Within r²SCAN+rVV10, orthorhombic Rb5CmO4 in Pmmn, #59 is found to have a total magnetization of 0.00 μB per formula unit. Within r²SCAN+rVV10, CmAt2 in R3m is found to have a total magnetization of 8 μB per formula unit and a magnetization of 0.79 T.